Simulation summary

hybrid DFT (HSE06) run on chromium disulfide [P-3m1, #164] finished: magnetic moment = 2.15 μB per formula unit
r²SCAN+rVV10 run on Ag4Br5F2 [C2/m] finished: magnetic moment = 0.00 μB per formula unit
DFT-PBEsol run on Mn2Fe3Pd3 [R-3m] (remark: not the ground state) finished: magnetic moment = 16.36 μB per formula unit
PBEsol+SOC run on dicobalt boride [I4/mcm, #140] finished: magnetic moment = 1.93 μB per formula unit
vdW-DF3-opt2 run on tin ditelluride [P-3m1, #164] finished: magnetic moment = 0.00 μB per formula unit
DFT (r2SCAN) run on LiHF2 [I-4m2] finished: magnetic moment = 0.00 μB per formula unit
DFT (r2SCAN) run on ScNb2O6 [P2_1/c, #14] (remark: the magnetic order is undecided) finished: magnetic moment = 0.94 μB per formula unit
hybrid DFT (HSE06) run on Y4MnFeZn2C2 [I4/mmm, #139] (remark: another spin order may be lower) finished: magnetic moment = 5.82 μB per formula unit
DFT (r2SCAN) run on Cs2BaNpF8 [I-4m2] finished: magnetic moment = 3.0 μB per formula unit
r²SCAN+rVV10 run on Co3Tl2O8 [C2/m, #12] (remark: another spin order may be lower) finished: magnetic moment = 0.98 μB per formula unit
DFT (r2SCAN) run on Hf3Bi2Sb [Cmcm, #63] finished: magnetic moment = 0.00 μB per formula unit
hybrid DFT (HSE06) run on ZnSb2O4 [P42/mbc] finished: magnetic moment = 0.00 μB per formula unit